| Formula | Space group | Theory | CIELAB lightness L* | Redness (a*) | CIE 1976 b* coordinate | Chroma (C*_ab) |
|---|---|---|---|---|---|---|
| Mo2Rh6Pt | Fmmm, orthorhombic | r2SCAN | 88 | 0.00 | 0.00 | 0.00 |
| V3NiRu4 | I4/mmm, tetragonal | r2SCAN | 85 | 1 | 0.00 | 1 |
| Hf2Ni2Ir4B | I4/mmm, tetragonal | r2SCAN | 79 | -2 | 1 | 2 |
| Pd4Pt3Cu2 | C2/m, monoclinic | r2SCAN | 88 | 0.00 | 4 | 4 |
| HfNiPtGa | F-43m, cubic | r2SCAN | 72 | -1 | 1 | 1 |
| SrRhBi2 | Immm, orthorhombic | r²SCAN+rVV10 | 74 | -3 | 8 | 8 |
| MnRu3Al2 | Cmmm, orthorhombic | r2SCAN | 74 | 5 | -2 | 6 |
| CaSc4Se5 | C2/m | r2SCAN | 57 | 26 | 36 | 45 |